Computed values

MACE-MPA-0 (machine-learned potential) gives Al1 Ba1 Mg1 Pd1 (space group R3m) a unit cell volume (hexagonal axes, Z = 3) of 337.6 Å³. r²SCAN+rVV10 gives Gd2 Os1 (space group I4/mmm) a cell volume V of 153.5 Å³, a number of atoms in the cell of 6 and a volume per atom of 25.59 Å³. PET-OMAD-S (machine-learned potential) predicts that Cl2 Sr1 (space group Pnnm) has a unit-cell volume (Z = 2) of 195.0 Å³ and a volume per atom of 32.51 Å³. GGA-PBE predicts that Nb1 W1 (space group Cmme) has a volume of the unit cell (8 atoms) of 135.6 Å³. SevenNet-0 (machine-learned potential) predicts that Au5Pb2O6 (space group P-31m) has a cell volume V (Z = 1) of 214.8 Å³. PET-MAD-S 1.6 (machine-learned potential) gives Hf1 Pd1 Sb3 Ta1 (space group I2<sub>1</sub>2<sub>1</sub>2<sub>1</sub>) a unit cell volume of 509.7 Å³ and a number of formula units Z of 4. r²SCAN+D3(BJ)-ATM+SOC predicts that Ag2 Hg1 S4 Si1 (space group I-42m) has a conventional cell volume (16 atoms) of 352.6 Å³. r²SCAN predicts that ThIr2B2 (space group P6222) has a volume of the conventional unit cell of 227.1 Å³, a number of formula units Z of 3 and a volume per atom of 15.14 Å³.